Calculated properties

1. monoclinic ZrScY$_2$N$_4$ (space group P2/m, #10): r2SCAN energy above the convex hull 22 meV atom⁻¹, atomization energy per atom 6.66 eV per atom, N(E$_F$) 0.15 per eV per atom, unrenormalised electronic heat capacity coefficient 2.80 mJ/(mol K²), ρ$_{calc}$ 5.89 g cm⁻³
2. SrCaCo4Ge4 (space group Cmmm): PBEsol+DMFT coefficient of the T-linear term in the electronic heat capacity 13.03 mJ/(mol K²)